rhombohedral FeZnGe2O6 [R3] by r2SCAN -> unit cell volume (hexagonal axes, 30 atoms) 300.3 Å³
trigonal YAgS2 [P3m1] by SevenNet-0+D3(BJ) (machine-learned potential) -> unit cell volume (Z = 1) 91.21 Å³
monoclinic ZrSi3O8 [C2/m] by SevenNet-0 (machine-learned potential) -> unit cell volume (Z = 2) 219.9 Å³, volume per atom 9.162 Å³
MoNi3 [P63/mmc] by AM05 -> unit cell volume 91.37 Å³, number of formula units Z 2
spinel tricobalt tetraselenide by PET-OMat-S (machine-learned potential) -> unit cell volume 953.7 Å³, number of atoms in the cell 56
trigonal SrZnAlSi2 [P3m1] by PBE -> unit cell volume (Z = 1) 113.0 Å³, volume per atom 22.59 Å³
LuAgS2 [I41md] by PET-OMat-S (machine-learned potential) -> unit cell volume (Z = 4) 340.6 Å³
trigonal sodium bismuth tetrafluoride [P3] by rev-vdW-DF2 -> unit cell volume (Z = 3) 240.5 Å³
rhombohedral K4MgBr6 [R-3c] by r2SCAN+rVV10 -> unit cell volume (hexagonal axes, 66 atoms) 2088 Å³, volume per atom 31.63 Å³
orthorhombic AgAuO [Cmme] by SevenNet-l3i5 (machine-learned potential) (remark: doubtful: it relaxed to a cell whose proportions differ from the given one's by over 8%) -> unit cell volume 220.3 Å³, number of formula units Z 4
TiPtAl2 [Pmn21] by PBEsol -> unit cell volume (Z = 2) 120.0 Å³
Ca2YSe3 [P-3m1] by HSE06 -> unit cell volume (6 atoms) 150.5 Å³, volume per atom 25.08 Å³